DFT results

At the LDA level, cubic lithium hexafluorotantalate (LiTaF₆) in Fm3̄m, cubic shows a unit-cell volume (32 atoms) of 451.7 Å³. According to r2SCAN, K2Sn(BO3)2 in R-3m has a unit-cell volume (hexagonal axes, Z = 3) of 412.8 Å³. According to revTPSS, hcp tantalum in P6₃/mmc, hexagonal has a unit-cell volume of 36.37 Å³ and a number of atoms in the cell of 2. According to PBEsol, CdHg3S4 in P3m1 has a unit-cell volume of 202.9 Å³, a number of formula units Z of 1 and a volume per atom of 25.36 Å³. According to r2SCAN+rVV10, NaTl2InCl4 in P2/m has a unit-cell volume (Z = 1) of 235.1 Å³. According to r2SCAN, monoclinic LiGeVO₅ in P2₁/m, monoclinic has a unit-cell volume of 192.5 Å³, a number of atoms in the cell of 16 and a volume per atom of 12.03 Å³. According to WC, Al4N3P in R3m has a unit-cell volume (hexagonal axes) of 299.0 Å³, a number of formula units Z of 3 and a volume per atom of 12.46 Å³. According to PBE, hexagonal NaNbO₂ in P6₃/mmc, hexagonal has a unit-cell volume of 89.41 Å³ and a number of atoms in the cell of 8. According to PBEsol, FeSi in Pm-3m has a unit-cell volume of 20.36 Å³, a number of formula units Z of 1 and a volume per atom of 10.18 Å³. At the PBEsol level, orthorhombic Ta₅VC₃N₃ in Imm2, orthorhombic shows a unit-cell volume of 272.6 Å³, a number of atoms in the cell of 24 and a volume per atom of 11.36 Å³. At the PBE level, Ba2ZrHfO6 in P4/mmm shows a unit-cell volume of 150.1 Å³ and a number of atoms in the cell of 10. At the PET-OMat-S (machine-learned potential) level, blue gold (AuIn₂) shows a unit-cell volume of 293.6 Å³ and a number of formula units Z of 4.